As1 Sb1 Se3 (P2₁/c) by HSE -> theoretical band gap 1.8 eV
Hg2 S3 Se3 Zn4 (P3m1), uniaxial strain ε = -2% along [0001] by HSE -> theoretical band gap 1.6 eV
intermetallic MgSc₂Ir (P4/mmm), biaxially strained by -0.5% in the (110) plane by HSE -> theoretical band gap 0.0 eV
mercury cadmium oxide HgCd₂O₃ (Imm2) by HSE -> theoretical band gap 0.3 eV
sodium lithium beryllium fluoride NaLiBeF₄ (Pnma) by HSE -> theoretical band gap 10.0 eV
KBiO3 (P-31c) by HSE -> theoretical band gap 2.8 eV; vs measured: KBiO3 (phase not stated): band gap = 2.04 eV
Al2 Ge2 O7 (P2/m) by HSE -> theoretical band gap 4.5 eV
magnesium mercury zinc telluride MgHg₂ZnTe₄ (P-4m2), uniaxial strain ε = -1% along [001] by HSE -> theoretical band gap 1.1 eV
YVGe3 (P63/mmc) by r²SCAN -> theoretical band gap 0.0 eV
Rb3K2IO6 (C2/m) by HSE -> theoretical band gap 3.5 eV
Na2MnSnS4 (C2) by r²SCAN+rVV10 -> theoretical band gap 1.6 eV; vs measured: NaSn0.5Mn0.5S2 (alloy, trigonal, R-3m): band gap = 0.7 eV
Cd1 Mg1 S1 Se1 (Cm) by GW (G₀W₀@r²SCAN) -> theoretical band gap 3.1 eV
manganese protactinium uranium nitride MnPaU₃N₈ (I4mm) by HSE -> theoretical band gap 0.3 eV
Ti3Pd3Ge2Si (Imm2) by LMBJ -> theoretical band gap 0.7 eV
Ba3 Cl1 O10 P3 (Pca2₁), r2SCAN-optimized structure by HSE06 with spin-orbit coupling -> theoretical band gap 7.0 eV
tungsten titanium carbide WTiC₂ (R-3m) by r²SCAN -> theoretical band gap 0.0 eV